{"formula": "Sc2Cu3Ga", "sg": "R-3m", "xc": "r2SCAN meta-GGA", "unit-cell volume (hexagonal axes, Z = 3) [Å³]": 274.6}
{"formula": "Ag3SO3F3", "sg": "R3", "xc": "SevenNet-0 (machine-learned potential)", "unit-cell volume (hexagonal axes, Z = 3) [Å³]": 510.0}
{"formula": "Nb6MoW3", "sg": "Amm2", "xc": "HSE06 hybrid DFT", "unit-cell volume [Å³]": 336.8, "number of formula units Z": 2}
{"formula": "Li2MgMn3O8", "sg": "P4332", "xc": "r2SCAN+U", "unit-cell volume (Z = 4) [Å³]": 547.7}